Calculations on sodalite-type Mg4P6N12S with DFT-r2SCAN (remark: without LO-TO splitting) yield a maximum zone-center phonon frequency (no LO-TO splitting) of 1165 cm⁻¹.

Calculations on HfTa2AlC4 (space group Pmmm, No. 47) with DFT-PBEsol yield a lowest optical phonon frequency at Γ (imaginary shown as negative) of 107.9 cm⁻¹, a dimensionless electron–phonon coupling λ_el-ph of 0.495 and a mean free path of electrons at room temperature of 7.463 nm.

Calculations on Sb substituting for Si in Ba3Ga3Si2NbO14 (space group P321) (1 in 4) with DD-RSH-CAM yield a calculated widest gap in the density of states around E_F of 3.553 eV, a calculated E_gap (HOMO-LUMO) of 3.014 eV, a net μ_spin per cell of 1 Bohr magnetons and a largest on-site spin moment of 0.317 Bohr magnetons.

Calculations on Ce2NiO2Se2 (space group P-4m2, No. 115) with DFT-r2SCAN yield a Ni-site V_zz of -0.67 ×10²¹ V/m², an EFG asymmetry parameter η at the Ni site of 0.00, an unsigned quadrupole coupling constant (QCC) of Ni of 2.61 MHz, a maximum nickel nuclear quadrupole resonance (NQR) frequency of 1.30 MHz, a Se-site V_zz of 9.32 ×10²¹ V/m² and an EFG asymmetry parameter η at the Se site of 0.97.